{"formula": "tetragonal AlGaAs₂(100) [zincblende (110)] on top of cubic GaP(110)", "xc": "r2SCAN+rVV10", "remark": "not checked against measurements", "valence offset (film less substrate) [eV]": 0.28, "conduction offset (film less substrate) [eV]": -0.13}
{"formula": "rock-salt NaI(100) on top of orthorhombic BaTiO₃(100)", "xc": "r2SCAN+rVV10 with HSE06 band edges", "valence offset (film less substrate) [eV]": 1.65, "conduction offset (film less substrate) [eV]": 2.60}
{"formula": "tetragonal Ba₃In₂O₆(001) on top of tetragonal BaTe₃(001)", "xc": "r2SCAN+rVV10 with HSE06 band edges", "valence offset (film less substrate) [eV]": 0.0349, "conduction offset (film less substrate) [eV]": 0.768}
{"formula": "orthorhombic CaSc₂O₄(001) on top of cubic GaN(100), fit 2", "xc": "r2SCAN+rVV10 with HSE06 band edges", "valence offset (film less substrate) [eV]": -1.13, "conduction offset (film less substrate) [eV]": 1.06}
{"formula": "cubic KZnF₃(100) on top of cubic Ge(100)", "xc": "r2SCAN+rVV10 with HSE06 band edges", "valence offset (film less substrate) [eV]": -4.12, "conduction offset (film less substrate) [eV]": 1.59}
{"formula": "P2/c Lu2WO6(100) on F-43m BeSe(110)", "xc": "r2SCAN+rVV10 with HSE06 band edges", "valence offset (film less substrate) [eV]": -3.21, "conduction offset (film less substrate) [eV]": -1.80}
{"formula": "rhombohedral MoS₂(0001) on top of trigonal Si₃N₄(101̄0)", "xc": "r2SCAN+rVV10 with HSE06 band edges", "valence offset (film less substrate) [eV]": 0.02, "conduction offset (film less substrate) [eV]": -4.72}
{"formula": "monoclinic LuNbO₄(010) on top of rhombohedral BaNiF₆(101̄0)", "xc": "r2SCAN+rVV10 with HSE06 band edges", "valence offset (film less substrate) [eV]": 2.53, "conduction offset (film less substrate) [eV]": 3.75}
{"formula": "P41212 SiO2(100) on P43212 ZnP2(001), fit 2", "xc": "r2SCAN+rVV10 with HSE06 band edges", "valence offset (film less substrate) [eV]": -2.86, "conduction offset (film less substrate) [eV]": 2.57}
{"formula": "tetragonal Bi₂OS₂(001) on top of anti-bixbyite Mg₃P₂(100)", "xc": "r2SCAN+rVV10 with HSE06 band edges", "valence offset (film less substrate) [eV]": -0.723, "conduction offset (film less substrate) [eV]": -2.01}
{"formula": "cubic ScPdSb(110) on top of cubic InAs(110)", "xc": "r2SCAN+rVV10 with HSE06 band edges", "valence offset (film less substrate) [eV]": 1.17, "conduction offset (film less substrate) [eV]": 1.28}
{"formula": "rock-salt LiF(100) on top of tetragonal NiF₂(110)", "xc": "r2SCAN+rVV10 with HSE06 band edges", "valence offset (film less substrate) [eV]": -2.46, "conduction offset (film less substrate) [eV]": 3.40}